Computed values

The 193Ir Mössbauer spectrum of Co$_4$Ir$_5$ (I4/mmm) was studied in DFT-r2SCAN, where its ⟨δ⟩ relative to Ir metal equals 0.66 mm/s. Within DFT-r2SCAN, the 193Ir Mössbauer spectrum of La$_2$Ir$_3$AuSn$_4$ (P$\bar{4}$m2) is found to have a ⟨δ⟩ relative to Ir metal of -0.07 mm/s. Within DFT-r2SCAN, the 193Ir Mössbauer spectrum of MnIr$_3$ (I4/mmm) is found to have a ⟨δ⟩ relative to Ir metal of 0.42 mm/s.